Calculated properties

compound, symmetry, method, remark, magnetic moment [μB/formula unit]
Tl₂CuNiCl₆, P4/mmm, r2SCAN, -, 0.00
MgPd2In, I4/mmm, r2SCAN, -, 0.00
La₂CeAlBr₃, P4/mmm, r2SCAN+rVV10, -, 0.00
Co₂Ni₂GeSi, P4mm, PBEsol, another spin order may be lower, 0.77
RuCoNi₂, F4̄3m, PBE, doubtful; another spin order may be lower, 4.53
Li₂PdS₂, Immm, r2SCAN+rVV10, -, 0.00
Ag₂CrInO₄, C2/m, r2SCAN0, not the ground state, 0.00
A15 Mo₃Ir, -, LDA, -, 0.00